DFT (r2SCAN) run on Sn2GeO6 (P4_2/mnm, No. 136) finished: formation energy from the elements = -1.8 eV per atom